Calculated properties

r²SCAN+rVV10 predicts that Im-3m Ta(110) on I-42d CuGaSe2(101) has a shortest interfacial contact distance of 2.52 angstrom and an interface dipole of 0.192 eV.
DFT (r2SCAN) gives Mg4PdZn (I422) a width of the hyperbolic region of 0.00 eV and a mean imaginary part of the interband dielectric function from 800 to 2500 nm of 49.
r²SCAN+U predicts that the (001) surface of triclinic Sr$_2$Ni(SeO$_3$)$_3$ (P-1, #2) (O termination above Se, O, O and O) has an occupied surface-state energy relative to the VBM of 0.30 eV and an isotropic part of the surface stress tensor (positive for tension) of 0.6 N/m.
DFT (r2SCAN) gives tetragonal FeNi$_4$Pt$_4$ (I4/mmm, #139) a bare Drude plasma energy of 5.97 eV, a plasmonic figure of merit −ε′/ε″ at 633 nm of 0.58, an α$_s$ (opaque sample) of 29 %, a luminous transmittance T$_{lum}$ for a 10 nm thin film of 16 %, a width of the hyperbolic region of 0.00 eV and a mean imaginary part of the interband dielectric function from 800 to 2500 nm of 46.
r²SCAN with HSE06 band edges predicts that an aluminum dopant on a hafnium site (AlHf) in orthorhombic Ba$_3$HfF$_{10}$ (Cmcm, #63) (remark: further charges may be stable) has an acceptor ionization energy (0/−) of 3.43 eV and a (0/−) thermodynamic transition level below the conduction band edge of 5.52 eV.
r²SCAN+rVV10 predicts that IrInH6 (C2) (remark: elastically unstable) has an elastic constant C$_{44}$ of -0.7 GPa, an elastic constant C$_{55}$ of 8.1 GPa, an elastic constant C$_{66}$ of 31.5 GPa, an elastic constant C$_{15}$ of 0.7 GPa, an elastic constant C$_{25}$ of 0.4 GPa and an elastic constant C$_{35}$ of 0.8 GPa.
r²SCAN+rVV10 predicts that monoclinic K$_2$PbTh$_2$Te$_6$ (C2/m, #12) has an energy offset between the first and second valence bands of 0.14 eV.
r²SCAN+U gives FeSb3(PO4)6 (R3) an atomic volume of 13.1 Å³/atom.
DFT (r2SCAN) gives Pb4CdTe5 (I4/m) an atomic volume of 33.5 Å³/atom.
r²SCAN+rVV10 gives monoclinic LiCrGeS$_3$ (P2$_1$/m, #11) an effective mass of electrons of 2.30 m_e.
DFT (r2SCAN) predicts that monoclinic LiYbW$_2$O$_8$ (P2/c, #13) has a net magnetization of 0.00 μ_B/atom.
DFT (r2SCAN) predicts that triclinic Mg$_2$Nb$_2$O$_7$ (P-1, #2) has a K/G of 2.00, a v$_l$ of 5.84 km s⁻¹, a shear-wave speed c$_s$ of 3.20 km s⁻¹, a mean sound speed of 3.57 km s⁻¹, a T$_{Debye}$ of 456 K and a minimum lattice thermal conductivity of 1.3 W/m-K.
r²SCAN+rVV10 shifted to the HSE06 gap predicts that cubic Fr$_2$NaSbBr$_6$ (Fm-3m, #225) has a direct absorption onset at α = 10 μm⁻¹ of 3.53 eV, a 589 nm absorption coefficient due to k-conserving transitions of 0.00 per μm and an ideal solar cell efficiency for a 0.5 μm thick absorber with direct absorption only of 1.5 %.
DFT (r2SCAN) predicts that tetragonal NbFePt$_{14}$ (P4/mmm, #123) has a density of electronic states at ε$_F$ of 0.93 per eV per atom.
DFT (r2SCAN) predicts that tetragonal NiRh$_8$ (I4/mmm, #139) has a Ni-3d N(E$_F$) per eV per Ni atom of 0.98 and a Rh-4d N(E$_F$) per eV per Rh atom of 1.34.
DFT (r2SCAN) predicts that NbNi3Al2 (P4/mmm) has a theoretical bandgap of 0.00 eV.